Crystal & Symmetry & System & Method & Remark & Result \\
\hline
Tl6HgBr8 & R-3 & - & r2SCAN+rVV10 & - & hull distance 42 meV per atom; cohesive energy of the solid 2.63 eV atom⁻¹; D_calc 6.75 g cm⁻³; DFT+SOC formation energy -0.776 eV atom⁻¹ \\
monoclinic HfO2 & P21/c & complex of C at the O position and F at the O position & HSE & C_O–F_O(+7) has rearranged away from the named sites; C_O–F_O(+7) may not be converged; C_O–F_O(+5) may not be converged & trap level E_t − E_v (7+/5+) 1.95 eV; trap depth E_c − E_t (7+/5+) 3.74 eV \\
YSc2In3Se6 & C2/m & - & r2SCAN + SOC & The undoped crystal's own electrons and holes change the coefficient by 10 μV/K or more up to 10¹⁸ per cm³ at 600 K and up to 10¹⁹ at 900 K, and the second set's often at heavier doping and lower temperature too. Those values hang on the gap, and on giving electrons and holes the same relaxation time. r2SCAN usually makes a gap too narrow & Seebeck coefficient at zero doping and 300 K with 1/τ(E) ∝ DOS(E) 748 μV/K; Seebeck coefficient at zero doping and 600 K with 1/τ(E) ∝ DOS(E) 369 μV/K; Seebeck coefficient at zero doping and 900 K with 1/τ(E) ∝ DOS(E) 245 μV/K \\
Mg3Rh2Ga7 & C2/c & - & r²SCAN & - & average Bader charge of Mg 1.57 e; average Bader charge of Rh -1.65 e; average Bader charge of Ga -0.20 e \\
YSc6S8 & Fm-3m & - & r²SCAN & - & temperature coefficient of resistance (TCR) at room temperature 0.37 % per K; 77 K resistivity 4.7 micro-ohm cm; 300 K resistivity of a 8 nm line along the most conductive of the three axes 44 micro-ohm cm; current-weighted carrier mean free path ℓ (300 K) 4.7 nm; Drude relaxation time at room temperature 7.3 fs; electronic thermal conductivity LσT at room temperature (Wiedemann–Franz) 22 W m-1 K-1 \\
RbAg2BrCl2 & P21/m & - & r2SCAN + SOC & - & spin-splitting energy ΔE (VB) 0.00 meV; VB spin-splitting coefficient α 0.00 eV Å; conduction-band spin splitting Δ_c 0.00 meV; linear spin-splitting coefficient of the conduction band 0.00 eV Å \\
LaCuAl3 & I4mm & keeping the LaAuAl3 lattice & GGA-PBEsol & - & intrinsic resistivity at 300 K 15.9 micro-ohm cm \\
C16H12Cl3NO3 & P-1 & - & r2SCAN+rVV10 & - & hull distance 353 meV per atom; cohesive energy of the solid 4.96 eV atom⁻¹; D_calc 1.54 g cm⁻³ \\
HfZrV2C3N & P2/m & - & OFR2 & doubtful: it includes the strain energy of another functional's geometry & E_form -1.02 eV atom⁻¹ \\
Ba4RhIr2O10 & Cmc21 & - & r²SCAN & - & elastic stiffness constant C11 176 GPa; elastic stiffness constant C12 70.2 GPa; elastic stiffness constant C13 71.6 GPa; elastic stiffness constant C22 200 GPa; elastic stiffness constant C23 71.7 GPa; elastic stiffness constant C33 155 GPa \\
Ba2AuTeSe5 & Cmc21 & - & r2SCAN+rVV10 & - & unscreened plasma frequency 1.98 eV; square root of the mean-square Fermi velocity 4.69 ×10⁵ m/s; ρ·λ 61.2 ×10⁻¹⁶ Ω m²; lowest plasma frequency ω_p 0.10 eV; maximum plasma frequency 2.73 eV; product of bulk resistivity and mean free path (ρ_0λ) along the optimal axis 33.0 ×10⁻¹⁶ Ω m² \\
BaNd2NiO5 & Immm & - & r2SCAN+U & - & elastic shear modulus 63.1 GPa; Young's modulus of elasticity 163 GPa; Poisson coefficient 0.29; D_calc 7.00 g cm⁻³; bulk modulus of elasticity 131 GPa; A^U 0.68 \\
YCuAl2 & Cmcm & - & r²SCAN & - & density of electronic states at ε_F 0.49 per eV per atom \\
Ruddlesden–Popper Sr4Cr3O10 & - & - & r2SCAN+U shifted to the HSE06 gap & - & calculated E_onset − E_g 0.37 eV; E_onset (direct absorption, α = 10/μm) 2.48 eV; direct absorption coefficient at 589 nm 0.011 per μm; ideal PCE at 0.5 μm absorber thickness (direct transitions only) 12.7 % \\
C4H4ILiO5 & P21/c & - & r2SCAN+rVV10 shifted to the HSE06 gap & - & n(589 nm) at 30° from the a axis 1.63; refractive index (589 nm, 12° from c) 1.83; n_b(589 nm) 1.93 \\
C13H10ClN3OS & P-1 & - & r2SCAN+rVV10 & - & number of 2p electrons per nitrogen atom in filled states 3.5; nitrogen 2p band centre (filled states only, valence band top at zero) -5.39 eV; number of 3p electrons per sulfur atom in filled states 4.4; sulfur 3p band centre (filled states only, valence band top at zero) -1.18 eV; number of 3p electrons per chlorine atom in filled states 5.1; chlorine 3p band centre (filled states only, valence band top at zero) -3.53 eV \\